Compound	Symmetry	Functional	Result
Mg3ZnO4	P3m1	DFT-PBE	unit-cell volume 98.00 Å³; number of formula units Z 1; volume per atom 12.25 Å³
K2Co3Se4	Fmmm	DFT-r2SCAN	unit cell volume 829.8 Å³; number of formula units Z 4
In2GaN3	Pm	GFN1-xTB (tight binding)	unit cell volume (Z = 2) 187.6 Å³
ZrMoPtSe6	R3	rev-vdW-DF2	unit cell volume (hexagonal axes) 612.4 Å³; number of formula units Z 3; volume per atom 22.68 Å³
Sn3NbGa2N2	P3m1	DFT-r2SCAN	unit cell volume (Z = 1) 154.9 Å³
MgLaRhGe2	I-4m2	DFT-r2SCAN	conventional cell volume 198.0 Å³; number of atoms in the cell 10
KFe2Ni4Se2	P4/mmm	DFT-PBE	cell volume V (Z = 1) 145.5 Å³
mitrofanovite Pt3Te4	R-3m	vdW-DF-cx	unit cell volume (hexagonal axes, Z = 3) 489.3 Å³; volume per atom 23.30 Å³
Ti3In	Fmmm	PET-OMAD-S (machine-learned potential)	volume of the unit cell 279.3 Å³; number of formula units Z 4
Ni4AlPSe4	P-42c	r2SCAN+rVV10	unit-cell volume (Z = 2) 406.8 Å³
Ba3Sr2Ag2	C2/m	DFT-r2SCAN	unit-cell volume (14 atoms) 639.2 Å³; volume per atom 45.66 Å³
Li3AgBr2	I4/mmm	DFT-HSE06	unit cell volume (12 atoms) 251.7 Å³
V2OsSi	Ama2	DFT-r2SCAN	unit cell volume 205.9 Å³; number of atoms in the cell 16
NaPbBiCl6	P-6	r2SCAN+rVV10	unit-cell volume (Z = 1) 212.1 Å³; volume per atom 23.57 Å³
SrPbSn2O6	I-42m	DFT-HSE06	unit cell volume (Z = 2) 266.6 Å³; volume per atom 13.33 Å³
Ba2IrCuO6	Fm-3m	PET-OMat-S (machine-learned potential)	cell volume V 547.1 Å³; number of formula units Z 4